Simulation summary

rVV10 gives PtTa2S4Se2 (space group C2/m) a unit-cell volume (Z = 2) of 377.5 Å³.

r2SCAN+U predicts that Mg2FeV3O11 (space group P-1) has a unit-cell volume of 411.7 Å³ and a number of atoms in the cell of 34.

r2SCAN meta-GGA gives Y5Cu4Au (space group P4/mmm) a cell volume V (Z = 1) of 212.6 Å³.

r2SCAN+rVV10 gives Fe(OH)2Cl·H2O (space group P1) a cell volume of 87.21 Å³ and a number of formula units Z of 1.

DFT (PBEsol) gives BaNi2Bi2O8 (space group R-3) a cell volume V (hexagonal axes, 39 atoms) of 624.7 Å³.

OFR2 gives Sr2ZnO2Br2 (space group C2/m) a cell volume V (Z = 2) of 300.0 Å³.

r2SCAN meta-GGA gives Li2BeGeS4 (space group Pna21) a cell volume V of 590.4 Å³, a number of formula units Z of 4 and a volume per atom of 18.45 Å³.

vdW-DF2 predicts that SrSc2S3O (space group Cmc21) has a volume of the unit cell of 578.8 Å³ and a number of atoms in the cell of 28.

DFT-LDA predicts that alpha-cristobalite GeO2 (space group P41212) has a cell volume V of 164.5 Å³ and a number of formula units Z of 4.

r2SCAN meta-GGA predicts that ScCuAuGa (space group F-43m) has a volume of the conventional unit cell of 258.2 Å³, a number of atoms in the cell of 16 and a volume per atom of 16.14 Å³.

r2SCAN meta-GGA gives Th2Pt2Cd (space group P4/mbm) a cell volume of 239.9 Å³, a number of atoms in the cell of 10 and a volume per atom of 23.99 Å³.

HSEsol predicts that PbAu8In7Se16 (space group P1) has a volume of the unit cell of 1811 Å³ and a number of formula units Z of 2.

PET-OMat-S (machine-learned potential) gives Fe7O8 (space group R-3m) (remark: doubtful) a cell volume V (hexagonal axes) of 490.7 Å³ and a number of formula units Z of 3.

r2SCAN+rVV10 gives LaTh3Bi4 (space group Cmmm) a volume of the conventional unit cell (Z = 2) of 548.0 Å³.

DFT (PBEsol) predicts that Cs2CuSbBr6 (space group P4/mmm) has a unit cell volume (10 atoms) of 322.7 Å³.

PBE+D3 gives witherite (BaCO3) (space group Pnma) a cell volume V of 306.2 Å³, a number of formula units Z of 4 and a volume per atom of 15.31 Å³.